Calculated properties

Formula  Symmetry  Theory  Result
TlSe-type In0.5Ga0.5Te  -  PET-OMAD-S (machine-learned potential)  volume of the unit cell 454.9 Å³; number of atoms in the cell 16
CsIrNbO6  Imma  r²SCAN  unit cell volume (36 atoms) 555.8 Å³; volume per atom 15.44 Å³
Cu2Sc2O5  Pna21  r2SCAN+U  unit cell volume 403.9 Å³; number of atoms in the cell 36; volume per atom 11.22 Å³
Sn7Ge4Si  P3m1  r2SCAN+SOC  conventional cell volume (12 atoms) 356.1 Å³
SiC  Imm2  r²SCAN  unit cell volume (Z = 4) 90.26 Å³
MgV2O6  I4/mmm  GGA-PBE  unit cell volume 1016 Å³; number of atoms in the cell 36
CdInBiTe  R3m  SCAN+rVV10  unit cell volume (hexagonal axes) 431.0 Å³; number of atoms in the cell 12
LaSF  R-3m  GGA-PBEsol  unit cell volume (hexagonal axes, 18 atoms) 405.5 Å³